{"compound": "alpha-titanium", "space_group": "P6_3/mmc, No. 194", "method": "r²SCAN", "unit cell volume (2 atoms) [Å³]": 34.59}